DFT results

formula  symmetry  case  expt.  functional  remark  result
Ba₄LaIn₅  No. 123  -  -  DFT-r2SCAN  -  energy above hull 53 meV/atom; cohesive energy 2.95 eV/atom; states at Fermi level 0.57 per eV per atom; unenhanced Sommerfeld coefficient 13.4 mJ/(mol K²); density 5.63 g/cm³
Cs₄KLiFe₂F₁₂  No. 166  -  -  r2SCAN+U  -  isochoric heat capacity (50 K) 158 J/(mol K); isochoric heat capacity (100 K) 278 J/(mol K); isochoric heat capacity (200 K) 396 J/(mol K); isochoric heat capacity (298 K) 444 J/(mol K); isochoric heat capacity (600 K) 484 J/(mol K); isochoric heat capacity (1000 K) 494 J/(mol K)
La₂Pd₄Ga₃  No. 64  -  -  DFT-r2SCAN  -  energy above hull 38 meV/atom; cohesive energy 4.49 eV/atom; states at Fermi level 0.64 per eV per atom; unenhanced Sommerfeld coefficient 13.59 mJ/(mol K²); density 8.78 g/cm³
ZrNbC2  P-3m1  -  -  PBEsol+DMFT  -  electronic heat capacity coefficient γ 2.340 mJ/(mol K²)
Sr₃Zn₃Al  No. 63  -  -  r2SCAN, harmonic  -  ratio of the lowest phonon gap's upper edge to its lower (1 if there is no gap) by r2SCAN 1.4; zero-point energy by r2SCAN 20.4 meV per atom; vibrational entropy at 298 K by r2SCAN 302.4 J/(mol K)
SrLaZn₂Si₂  No. 164  -  -  DFT-r2SCAN  -  energy above hull 0.0 meV/atom; cohesive energy 3.63 eV/atom; states at Fermi level 0.41 per eV per atom; unenhanced Sommerfeld coefficient 5.76 mJ/(mol K²); density 4.93 g/cm³
Sr3GaAl3  C2/m  -  -  DFT-r2SCAN  -  energy above hull 53 meV/atom; cohesive energy 3.02 eV/atom; states at Fermi level 0.41 per eV per atom; unenhanced Sommerfeld coefficient 6.72 mJ/(mol K²); density 3.34 g/cm³
AgGa  No. 187  -  -  DFT-PBEsol  -  entropy at 298.15 K 89.32 J/(mol K)
WCo₅  No. 189  -  -  PBEsol+DMFT  -  electronic heat capacity coefficient γ 39.012 mJ/(mol K²)
amorphous boron silicon oxynitride (Si/(B+Si) = 0.5, N/(N+O) = 0.05)  -  -  -  r2SCAN+rVV10  a learned potential made the glass  vibrational entropy at 300 K 1.66 k_B per atom; zero-point energy 117 meV/atom
VN  P63/mmc  double counting: fixed, bands: pbesol, kelvin: 600  VN (B1, Fm-3m): Sommerfeld coefficient 8.6 mJ/(mol K²) (low-temperature specific heat); VN (NaCl type, Fm-3m): band gap 0 eV (a metal, no gap)  PBEsol+DMFT at 600 K with a fixed double counting, paramagnetic  -  paramagnet's gap by DMFT 0.0 eV; mass enhancement by DMFT 1.31; electronic heat capacity coefficient γ by DMFT, per formula unit 4.3 mJ/(mol K²); paramagnet's largest lasting local moment along one axis by DMFT 0.22 μB; largest instantaneous local moment along one axis by DMFT 1.75 μB
HfMoNb  No. 156  -  -  PBEsol+DMFT  -  electronic heat capacity coefficient γ 8.193 mJ/(mol K²)
Ti₃VW  No. 2  -  -  DFT-r2SCAN  -  energy above hull 65 meV/atom; cohesive energy 5.31 eV/atom; states at Fermi level 1.00 per eV per atom; unenhanced Sommerfeld coefficient 11.80 mJ/(mol K²); density 7.77 g/cm³; formation energy with spin-orbit coupling 0.038 eV/atom
Pd4SO3  I-42m  -  -  DFT-r2SCAN  -  mean linear thermal expansion coefficient at 300 K 5.332 10⁻⁶/K; mean Grüneisen parameter at 300 K 0.962; heat capacity at constant pressure at 300 K 163.28 J/(mol K); entropy at 298.15 K 181.12 J/(mol K)
FeNi₂Au  No. 139  -  -  DFT-r2SCAN  -  energy above hull 94 meV/atom; cohesive energy 4.35 eV/atom; states at Fermi level 0.51 per eV per atom; unenhanced Sommerfeld coefficient 4.76 mJ/(mol K²); density 12.15 g/cm³; formation energy with spin-orbit coupling -0.016 eV/atom
alpha-WP₂  -  -  -  PET-OMAD-S (machine-learned potential)  -  lowest optical phonon at the zone centre (negative if imaginary) 137.4 cm⁻¹; mean linear thermal expansion coefficient at 300 K 4.707 10⁻⁶/K; mean Grüneisen parameter at 300 K 1.054; heat capacity at constant pressure at 300 K 64.62 J/(mol K); entropy at 298.15 K 68.49 J/(mol K)